Calculated properties

Q: What does r2SCAN give for Ti2Al (space group I4/mmm)?
A: The root-mean-square band velocity at EF is 4.05 10⁵ m/s and the plasma frequency anisotropy ωp,max/ωp,min is 2.54.

Task: estimate the r2SCAN result for LuSc3Sn3 (space group R3c).
Answer: root-mean-square band velocity at EF 1.85 10⁵ m/s

Q: What does r2SCAN give for Zr2Ga (space group P63/mmc)?
A: The root-mean-square band velocity at EF is 3.75 10⁵ m/s.

Q: What does r2SCAN give for CsPt4P2 (space group Cmmm)?
A: The root-mean-square band velocity at EF is 5.28 10⁵ m/s and the ωp,mid/ωp,min is 4.2.